Computed values

Task: estimate the WC result for LaAu2Cd2 [I4/mmm].
Answer: unit cell volume (10 atoms) 227.9 Å³

Q: What does DFT-r2SCAN give for As$_2$CuLa$_2$O$_2$Zn [P$\bar{4}$m2, tetragonal]?
A: The volume of the conventional unit cell is 148.7 Å³ and the number of atoms in the cell is 8.

Q: What does DFT-r2SCAN give for Mn$_3$Sn [Cmcm, orthorhombic]?
A: The cell volume is 265.8 Å³ and the number of formula units Z is 4.

Q: What does r2SCAN+U+rVV10 give for Fe$_5$H$_9$O$_{49}$PbS$_{12}$ [P1, triclinic]?
A: The volume of the unit cell is 913.5 Å³, the number of formula units Z is 1 and the volume per atom is 12.02 Å³.